[r2SCAN meta-GGA] LaYNi10 (space group Pmmm): unit-cell volume (12 atoms) = 163.4 Å³
[r2SCAN meta-GGA] Pt3Be2 (space group P-3m1): unit-cell volume (Z = 1) = 63.55 Å³, volume per atom = 12.71 Å³
[revTPSS] FeCoSi2 (space group P21): unit-cell volume = 84.96 Å³, number of atoms in the cell = 8
[DFT (PBE)] CaCo2P2 (space group I4/mmm): unit-cell volume = 143.1 Å³, number of atoms in the cell = 10, volume per atom = 14.31 Å³
[r2SCAN meta-GGA] Cu3Au5 (space group Cmmm): unit-cell volume (16 atoms) = 245.9 Å³
[r²SCAN+D3(BJ)] TaVO5 (space group P-1): unit-cell volume = 153.2 Å³, number of formula units Z = 2
[DFT (PBE)] MnCoTe2 (space group P-3m1) (remark: doubtful): unit-cell volume = 80.41 Å³, number of atoms in the cell = 4
[r2SCAN meta-GGA] HfZrNb2Ge2 (space group I4mm): unit-cell volume = 221.0 Å³, number of formula units Z = 2
[PET-OMat-S (machine-learned potential)] PdGaTe4 (space group P-1): unit-cell volume (Z = 1) = 157.6 Å³
[r2SCAN meta-GGA] Ba3LaRu2O9 (space group P63/mmc): unit-cell volume = 465.6 Å³, number of formula units Z = 2
[DFT (PBE)] AgSbSe2 (space group P3m1): unit-cell volume (4 atoms) = 124.4 Å³
[r2SCAN meta-GGA] MgZn2SeO6 (space group C2/c): unit-cell volume = 423.2 Å³, number of formula units Z = 4, volume per atom = 10.58 Å³